[r2SCAN meta-GGA] Y2InB2 (Cmmm, No. 65): E above hull = 56 meV atom⁻¹, E_coh = 5.19 eV per atom, DOS at EF = 0.52 per eV per atom, bare electronic specific heat coefficient γ = 6.10 mJ/(mol K²), D_calc = 5.67 g/cm³
[r2SCAN meta-GGA] Y2ScZn3 (P4/mmm, No. 123): E above hull = 9 meV atom⁻¹, E_coh = 3.16 eV per atom, DOS at EF = 0.89 per eV per atom, bare electronic specific heat coefficient γ = 12.54 mJ/(mol K²), D_calc = 5.47 g/cm³
[r2SCAN meta-GGA] Gd2Co2Hg (Cmmm): E above hull = 14 meV atom⁻¹, E_coh = 3.85 eV per atom, DOS at EF = 0.69 per eV per atom, bare electronic specific heat coefficient γ = 8.10 mJ/(mol K²), D_calc = 10.03 g/cm³, SOC-corrected formation energy = -0.289 eV per atom
[r2SCAN+rVV10] ordered Cs0.5Li0.5Br (P4/nmm, No. 129): constant-volume heat capacity (Cv, 50 K) = 27.4 J/(mol K), constant-volume heat capacity (Cv, 100 K) = 38.6 J/(mol K), constant-volume heat capacity (Cv, 200 K) = 45.8 J/(mol K), constant-volume heat capacity (Cv, 298 K) = 47.8 J/(mol K), constant-volume heat capacity (Cv, 600 K) = 49.4 J/(mol K), constant-volume heat capacity (Cv, 1000 K) = 49.6 J/(mol K)
[r2SCAN+rVV10] Cs4PaNp3S12 (Im-3m): E above hull = 56 meV atom⁻¹, E_coh = 4.70 eV per atom, DOS at EF = 0.21 per eV per atom, bare electronic specific heat coefficient γ = 10.0 mJ/(mol K²), D_calc = 5.40 g/cm³, SOC-corrected formation energy = -1.626 eV per atom
[r2SCAN+rVV10] SrBi2SnS6 (R3, No. 146): constant-volume heat capacity (Cv, 50 K) = 85 J/(mol K), constant-volume heat capacity (Cv, 100 K) = 160 J/(mol K), constant-volume heat capacity (Cv, 200 K) = 218 J/(mol K), constant-volume heat capacity (Cv, 298 K) = 234 J/(mol K), constant-volume heat capacity (Cv, 600 K) = 245 J/(mol K), constant-volume heat capacity (Cv, 1000 K) = 248 J/(mol K)
[r2SCAN meta-GGA] LuPtSi (Pnma, No. 62): E above hull = 0.0 meV atom⁻¹, E_coh = 6.16 eV per atom, DOS at EF = 0.35 per eV per atom, bare electronic specific heat coefficient γ = 2.49 mJ/(mol K²), D_calc = 12.44 g/cm³, SOC-corrected formation energy = -1.268 eV per atom
[PBEsol+DMFT] Hf9Ta2NbO3 (P-3m1, No. 164), [0001] axis strained uniaxially by -1.5%: electronic specific heat coefficient Cel/T = 20.70 mJ/(mol K²)